First-principles data

When monoclinic Pb3SnTe4 (C2/m) is calculated with r2SCAN, the cell volume V is 548.1 Å³ and the number of formula units Z is 2.
When hexagonal CsLuSe2 (P6_3/mmc) is calculated with r²SCAN+rVV10, the unit cell volume is 244.2 Å³ and the number of formula units Z is 2.
We ran PBEsol on SrZnGa2Sn (Imm2) and found that its conventional cell volume is 222.0 Å³ and its number of atoms in the cell is 10.
We ran PBEsol on hexagonal NbCu (P6_3/mmc) and found that its cell volume V (Z = 2) is 63.77 Å³ and its volume per atom is 15.94 Å³.
We ran PBEsol on orthorhombic Mg3ZnO4 (Pmmm) and found that its unit cell volume is 75.56 Å³ and its number of formula units Z is 1.
We ran r2SCAN on orthorhombic ScRhPdPt (Pmmm) and found that its cell volume V is 61.56 Å³ and its number of atoms in the cell is 4.
When cubic LiYRhSb (F-43m) is calculated with r²SCAN+rVV10, the unit-cell volume (16 atoms) is 288.4 Å³.
We ran PET-MAD-S 1.6 (machine-learned potential) on 33R-SiC (R3m) and found that its conventional cell volume (hexagonal axes, Z = 33) is 683.3 Å³.
When orthorhombic MgIrGa2 (Cmcm) is calculated with r2SCAN, the volume of the unit cell is 267.4 Å³, the number of formula units Z is 4 and the volume per atom is 16.71 Å³.
We ran r2SCAN on Tl2Mg(SO4)2·6H2O (P21/c) and found that its volume of the conventional unit cell is 677.0 Å³ and its number of formula units Z is 2.
We ran r2SCAN on Be12C3N4 (R3) and found that its unit cell volume (hexagonal axes, 57 atoms) is 388.2 Å³ and its volume per atom is 6.810 Å³.
We ran BEEF-vdW on rhombohedral MgLu2SiO6 (R-3) and found that its conventional cell volume (hexagonal axes) is 315.7 Å³ and its number of formula units Z is 3.
We ran MS2 on TiNbGeC (P-6m2) and found that its volume of the unit cell is 108.9 Å³, its number of atoms in the cell is 8 and its volume per atom is 13.61 Å³.
When rhombohedral MgAl2ZrN4 (R3m) is calculated with r2SCAN, the cell volume (hexagonal axes, Z = 6) is 529.9 Å³.
When orthorhombic Ca4ZnGa3 (Pmm2) is calculated with r2SCAN, the conventional cell volume (Z = 1) is 206.4 Å³.
We ran PET-OMat-S (machine-learned potential) on hexagonal Ta2VC (P6_3/mmc) and found that its unit cell volume is 114.7 Å³ and its number of atoms in the cell is 8.
When trigonal Ru3AlNi2 (P3m1) is calculated with PBEsol, the unit-cell volume is 75.27 Å³ and the number of atoms in the cell is 6.
When beta-diplatinum silicide is calculated with PET-OMat-S (machine-learned potential), the unit cell volume (Z = 3) is 133.8 Å³.
When monoclinic PtSnO (P2_1/c) is calculated with r²SCAN+rVV10, the unit cell volume is 191.2 Å³ and the number of formula units Z is 4.
We ran HSE06 on tetragonal LuInV2O8 (I-4m2) and found that its cell volume is 299.6 Å³ and its number of formula units Z is 2.
We ran PBEsol on NaLiCdO2 (C2/m) and found that its conventional cell volume is 258.8 Å³ and its number of atoms in the cell is 20.
We ran r2SCAN on hexagonal Ti3Mn3GeSi2 (P-62m) and found that its cell volume V (Z = 1) is 132.1 Å³.
We ran HSE06 on cubic HfFeIrIn (F-43m) and found that its cell volume V is 255.6 Å³, its number of formula units Z is 4 and its volume per atom is 15.98 Å³.
When rhombohedral InGa4P3Bi2 (R3m) is calculated with MACE-MPA-0 (machine-learned potential), the volume of the conventional unit cell (hexagonal axes, 30 atoms) is 795.5 Å³.